Simulation summary

When NbAl2 (space group Cmcm) is calculated with DFT-r2SCAN, the cell volume (Z = 4) is 195.8 Å³.
When rhombohedral Ba3Sc4O9 (space group R-3) is calculated with DFT-PBEsol, the cell volume (hexagonal axes) is 677.5 Å³, the number of atoms in the cell is 48 and the volume per atom is 14.11 Å³.
When tetragonal InGa2P3 (space group I-4m2) is calculated with DFT-r2SCAN, the cell volume (12 atoms) is 263.6 Å³.
We ran DFT-PBEsol on rock-salt yttrium monosulphide (space group Fm-3m) and found that its cell volume (Z = 4) is 162.1 Å³.